DFT results

Formula	Symmetry	Case	Method	Remark	Result	measured
hexagonal RuFe3Nb2	#194	-	DFT (r2SCAN)	-	ε′(633 nm) -2.6; imaginary relative permittivity (2nk) at 633 nm 32	-
triclinic C30H24MnN4O8	#2	-	r2SCAN+rVV10	-	elastic modulus c11 38.7 GPa; elastic modulus c12 16.2 GPa; elastic modulus c13 23.8 GPa; elastic modulus c22 17.5 GPa; elastic modulus c23 14.7 GPa; elastic modulus c33 41.9 GPa	-
Mo3Rh6Pt	P21/m	-	DFT (r2SCAN)	-	N(E_F) including spin-orbit coupling 0.82 per eV per atom	-
Cr2PdC	R3m	-	DFT (r2SCAN)	-	reflectance (λ = 450 nm) 50 %; reflectance (λ = 550 nm) 51 %; reflectance (λ = 633 nm) 56 %; reflectance (λ = 650 nm) 58 %	-
orthorhombic Cd3MgO4	#47	(001) biaxial strain, ε_∥ = +3%, ε_⊥ = 0	HSE12s	-	theoretical minimum direct band gap 1.502 eV	-
triclinic Zr3HfO8	#2	(112) facet, terminated by 2 O over 2 O and 2 O, from the bulk band edges	hybrid DFT (HSE06)	-	conduction band minimum below the vacuum level 2.56 eV	-
rhombohedral K2ZrB2O6	#166	v_{K} center	r2SCAN with HSE06 band edges	further charges may be stable	unpaired-spin count for q = 0 1; unpaired-spin count for q = -1 0.00	-
cubic GaAs	-	Ga_{As}-H_{i} associate	DFT (r2SCAN)	-	(+1/0) donor level above the valence band -0.04 eV; (0/-1) acceptor level above the valence band 0.26 eV	-
PtSe2	Pnnm	-	hybrid DFT (HSE06)	-	theoretical E_g 0.00 eV	PtSe2 (1T, P-3m1): band gap = 0.62 eV (film, bilayer, scanning tunneling spectroscopy)
orthorhombic Zr2Sr3O7	#36	-	hybrid DFT (HSE06)	-	theoretical E_g 5.34 eV	-
triclinic Ti3Cr7La7Ba3O30	#1	-	r2SCAN+U	-	electron effective mass 3.00 m_e	-
monoclinic GdKGeS4	#4	-	r2SCAN+rVV10 and HSE06	signs depend on the cell's orientation	piezoelectric coefficient d34 -5.7 pC/N; piezoelectric coefficient d36 1.8 pC/N	-
tetragonal AgSmS2	#96	-	DFT (r2SCAN)	4f levels left out	energy above the convex hull 4 meV/atom; density 5.57 g/cc	-
tetragonal In3CuBa	#107	-	DFT (r2SCAN)	-	abs. cross section per particle volume (small sphere in water, 400–700 nm) 16 μm²/μm³; abs. cross section per particle volume (small sphere in water, 700–1350 nm) 6.3 μm²/μm³	-
YPdCu4	P-6m2	-	DFT (r2SCAN)	-	average Bader volume per Y atom 15.3 Å^3; average Bader volume per Pd atom 18.4 Å^3; average Bader volume per Cu atom 14.3 Å^3	-
trigonal Sn2Pb3MgSe6	#156	neutral Mg_{Sn} center (site 1 of 2), pure-element reservoirs, 36-atom supercell	MS1	doubtful: it includes the strain energy of another functional's geometry	formation energy E_f -1.72 eV	-
TaNb4Ni4P4	I4/m	-	PBEsol+DMFT at 600 K with a fixed double counting, paramagnetic	-	E_g (DMFT, paramagnetic) 0.0 eV; m*/m_band (DMFT) 1.17; Sommerfeld constant per formula unit calculated within DMFT 13.6 mJ/(mol K²); largest DMFT instantaneous on-site magnetic moment (z component) 1.71 μ_B; maximum persistent local moment μ_loc (one Cartesian component, paramagnetic DMFT) 0.07 μ_B	-
monoclinic Zn3Hg2S5	#5	-	a fit to the RPA's screening (on r2SCAN's bands)	-	range-separation parameter of the model dielectric function 1.25 Å⁻¹	-
Na5Co3F12	P-62m	-	Boltzmann equation in r2SCAN+U	-	proportion of κ_lat due to intermode phonon tunnelling at 300 K (Boltzmann transport, r²SCAN+U) 30.38 %; mean relative phonon linewidth at 300 K (r2SCAN+U) 6.1 %	-
film of NdSe(100) on CdSiAs2(101)	-	-	r2SCAN+rVV10	-	minimum interfacial distance 2.89 Å; interface dipole potential -1.99 eV	-
trigonal Nb3HfC2As2	#156	-	DFT (r2SCAN)	-	mean net atomic charge of Hf from Bader analysis 1.80 e; mean net atomic charge of Nb from Bader analysis 1.50 e; mean net atomic charge of C from Bader analysis -1.95 e; mean net atomic charge of As from Bader analysis -1.19 e	-
tetragonal Ru4CaGe6	#121	-	DFT (r2SCAN)	-	wavelength of the reflectance dip 650 nm; dip reflectance 42 %	-
Co3NiAl2	Cm	+1.6% biaxial strain in the (100) plane	DFT (r2SCAN)	-	a 10.30 Å; b 2.711 Å; c 5.206 Å; density 6.785 g/cc; mean nearest-neighbour distance 2.465 Å; shortest Ni–X distance (X in the first shell) 2.455 Å	-
C14H18N2S6	P-1	-	r2SCAN+rVV10	-	energy above the convex hull 147 meV/atom; crystal binding energy relative to isolated atoms 4.50 eV/atom; density 1.60 g/cc	-